Computed values

formula	symmetry	theory	result
O₄TiW	Cmmm, orthorhombic	GGA-PBE	cell volume 132.3 Å³; number of formula units Z 2
FeLu₃N₄	Pmmm, orthorhombic	r²SCAN	conventional cell volume 98.00 Å³; number of formula units Z 1
SrTiO3	R-3	HSE	conventional cell volume (hexagonal axes, Z = 6) 394.9 Å³
ordered Ge₀.₂₅Si₀.₇₅C	Cm, monoclinic	PET-MAD-S 1.6 (machine-learned potential)	unit cell volume 178.6 Å³; number of atoms in the cell 16; volume per atom 11.17 Å³